{"compound": "BaFe2Se4", "space_group": "I4/m", "method": "r2SCAN", "shear modulus [GPa]": 13.4, "Young's modulus [GPa]": 34.5, "Poisson ratio": 0.29, "density [g/cm³]": 5.14, "hydrostatic bulk modulus [GPa]": 27.2, "universal anisotropy index": 2.5}
{"compound": "La3TiAl8", "space_group": "R3m", "method": "r2SCAN", "shear modulus [GPa]": 44.6, "Young's modulus [GPa]": 111, "Poisson ratio": 0.25, "density [g/cm³]": 4.47, "hydrostatic bulk modulus [GPa]": 73.6, "universal anisotropy index": 0.06}
{"compound": "Mg2Cu3Zn", "space_group": "R-3m", "method": "r2SCAN", "shear modulus [GPa]": 44.4, "Young's modulus [GPa]": 116, "Poisson ratio": 0.30, "density [g/cm³]": 5.84, "hydrostatic bulk modulus [GPa]": 98.0, "universal anisotropy index": 0.27}
{"compound": "La2MnFe2", "space_group": "C2/m", "method": "r2SCAN", "shear modulus [GPa]": 21.9, "Young's modulus [GPa]": 57.2, "Poisson ratio": 0.31, "density [g/cm³]": 6.59, "hydrostatic bulk modulus [GPa]": 48.9, "universal anisotropy index": 0.72}
{"compound": "ScReB4", "space_group": "Pbam", "method": "r2SCAN", "shear modulus [GPa]": 190, "Young's modulus [GPa]": 456}
{"compound": "Ca2Zn5Ga", "space_group": "Cmcm", "method": "r2SCAN", "shear modulus [GPa]": 30.2, "Young's modulus [GPa]": 77.3, "Poisson ratio": 0.28, "density [g/cm³]": 5.09, "hydrostatic bulk modulus [GPa]": 58.6, "universal anisotropy index": 0.39}
{"compound": "Ti3Ni2Cu3", "space_group": "P-62m", "method": "r2SCAN", "shear modulus [GPa]": 59.1, "Young's modulus [GPa]": 157, "Poisson ratio": 0.33, "density [g/cm³]": 6.97, "hydrostatic bulk modulus [GPa]": 151, "universal anisotropy index": 0.03}
{"compound": "MnCo2Ga3", "space_group": "P4/mmm", "method": "r2SCAN", "shear modulus [GPa]": 64.1, "Young's modulus [GPa]": 165, "Poisson ratio": 0.29, "density [g/cm³]": 8.52, "hydrostatic bulk modulus [GPa]": 129, "universal anisotropy index": 2.9}